{"compound": "Br6Ge2Sn", "space_group": "C2/m", "method": "rVV10", "lowest Γ-point phonon frequency excluding acoustic modes (imaginary reported as negative) [cm^-1]": 15.43}
{"compound": "CoSnTi4", "space_group": "P4/mcc", "method": "PBEsol", "lowest Γ-point phonon frequency excluding acoustic modes (imaginary reported as negative) [cm^-1]": 61.87}
{"compound": "HfN2Sn3Zr4", "space_group": "Fmmm", "method": "PBEsol", "lowest Γ-point phonon frequency excluding acoustic modes (imaginary reported as negative) [cm^-1]": -44.44}
{"compound": "Hg3ZnSTe3", "space_group": "R3m", "method": "MACE-MPA-0 (machine-learned potential)", "lowest Γ-point phonon frequency excluding acoustic modes (imaginary reported as negative) [cm^-1]": 21.21}